Computed values

a-Ni₅₀Ti₂₈N₂₂ was studied in r²SCAN (remark: a learned potential made the glass; the alloy has partly unmixed; some cells are partly ordered; this method failed its lab check), where its total thermal conductivity at 600 K equals 8.16 W m⁻¹ K⁻¹.
Within r²SCAN, HfVSi (P4/nmm, No. 129) is found to have a reflectance (λ = 450 nm) of 54 %, a reflectance (λ = 550 nm) of 56 %, a reflectance (λ = 633 nm) of 56 % and a reflectance (λ = 650 nm) of 57 %.
ScWB₄ (Cmmm, No. 65) was studied in r²SCAN, where its compression modulus equals 238 GPa.
VCrRhIr (Pmmm, No. 47) was studied in r2SCAN with spin–orbit coupling, where its orbital moment per Cr atom (M ∥ a) equals 0.011 Bohr magnetons.
In₃BN₃P (P3m1, No. 156) (-1% biaxial strain in the (11-20) plane) was studied in MACE-MPA-0 (machine-learned potential) (remark: without LO-TO splitting), where its maximum zone-center phonon frequency (no LO-TO splitting) equals 747 cm^-1.
Within PBEsol, MnPd₅ (Amm2, No. 38) (+0.75% uniaxial strain along [100]) is found to have a magnetic moment of 0.00 μB/atom.
Ca₄Cu₂Zn₃ (C2/m, No. 12) was studied in r²SCAN, where its compression modulus equals 38 GPa.
Within PET-MAD-S 1.6 (machine-learned potential), Ca₂BiI (R3̄m, No. 166) is found to have a lowest zone-centre optic mode frequency (negative when imaginary) of 46.80 cm^-1.